Simulation summary

formula	symmetry	functional	remark	result
Mg₂VO₄	I4₁/amd	r2SCAN	the magnetic order is undecided	maximum local magnetic moment 0.75 μB; saturation magnetisation μ_0M_s 0.16 T; lowest energy among non-FM spin configurations, referenced to FM 0.0 meV per magnetic atom
Ti₅Co₆Cu	Immm	r2SCAN	-	maximum local magnetic moment 1.18 μB; saturation magnetisation μ_0M_s 0.24 T; modulus of the electron spin polarization P(E_F) 80 %; lowest energy among non-FM spin configurations, referenced to FM 28 meV per magnetic atom